DFT results

formula & space group & functional & interfacial adhesion work W_adh with Mg(0001) at the r²SCAN+rVV10 level [J m-2] \\
\hline
Zr4BN & #74 & r²SCAN+rVV10 & 2.64 \\